Task: estimate the rVV10 result for TiPt2Se5Te (Cm, #8) (remark: without LO-TO splitting).
Answer: highest Γ-point phonon frequency 285 cm^-1

Q: What does DFT-PBEsol give for Ti3RhPt2 (P4/mmm, #123) (remark: without LO-TO splitting)?
A: The highest Γ-point phonon frequency is 278 cm^-1.

Task: estimate the DFT-HSE06 result for PbPtWO6 (P312, #149) (remark: without LO-TO splitting).
Answer: highest Γ-point phonon frequency 784 cm^-1

Task: estimate the r²SCAN+U result for Cr3B7O13F (F-43c, #219) (remark: has imaginary modes; without LO-TO splitting).
Answer: highest Γ-point phonon frequency 1263 cm^-1